| Compound | Space group | Functional | Result |
|---|---|---|---|
| ZnSnO3 | Amm2, No. 38 | DFT-PBEsol | conventional cell volume (10 atoms) 166.7 Å³ |
| Nb6RuPd | Pm-3, No. 200 | DFT (LDA) | unit cell volume 131.4 Å³; number of atoms in the cell 8 |
| Hf2ZrSnTi4O16 | C2, No. 5 | DFT-PBE | unit cell volume 525.8 Å³; number of atoms in the cell 48 |
| AuCdCuZn | F-43m, No. 216 | DFT-PBEsol | unit cell volume 244.3 Å³; number of atoms in the cell 16 |
| Mn4Mo3O13 | P-43m, No. 215 | r2SCAN+U | unit cell volume (Z = 1) 631.0 Å³ |
| ScAs3Se6 | P-1, No. 2 | r2SCAN+rVV10 | unit cell volume (20 atoms) 490.0 Å³ |
| VRu2Rh8Ir | I4/mmm, No. 139 | DFT-r2SCAN | unit cell volume (24 atoms) 327.4 Å³ |
| CeNi2As2 | P4/nmm | DFT-r2SCAN | unit-cell volume 163.0 Å³; number of atoms in the cell 10 |
| YbUN2 | I4_1/amd, No. 141 | DFT-r2SCAN | cell volume 230.9 Å³; number of formula units Z 4 |
| IrO(NO3)2 | C2/c, No. 15 | r2SCAN+rVV10 | cell volume V (Z = 4) 529.2 Å³ |
| Ce2Zn17 | R-3m | MACE-MPA-0 (machine-learned potential) | unit-cell volume (hexagonal axes) 935.3 Å³; number of atoms in the cell 57; volume per atom 16.41 Å³ |
| TiNb7 | P2/m, No. 10 | DFT-PBE | volume of the unit cell 143.3 Å³; number of atoms in the cell 8 |